Simulation summary

We ran PBE0 on NaLi3Cl4 (Pm-3m) and found that its computed band gap is 7.98 eV.

We ran PET-MAD-S 1.6 (machine-learned potential) on the (010) surface of HfZrNbN3 (Imm2) (9.0 Å film) and found that its surface formation energy is 1.31 J/m^2.

When TiNbRu2 (P4/mmm, tetragonal) is calculated with r2SCAN, the mean atomic volume is 15.1 Å3/atom.

We ran r2SCAN+rVV10 on OsSbP (Pmn21) and found that its magnetic moment is 0.00 Bohr magnetons per atom.

Experiment gives H2O (ice, P63/mmc) an optical gap of 7.4 eV (ultraviolet absorption edge). When H2O (Cmc21) is calculated with HSE06, the computed direct gap E_g^dir is 7.50 eV.

When Li2MgS2 (P-3m1, trigonal) is calculated with r2SCAN, the formation enthalpy is -1.55 eV/atom.

When RaAlSiH (P3m1) is calculated with r2SCANh, the formation enthalpy is -0.46 eV/atom.

When Ba2SrAg3P3 (P-62m) is calculated with HSEsol, the formation enthalpy is -0.83 eV/atom.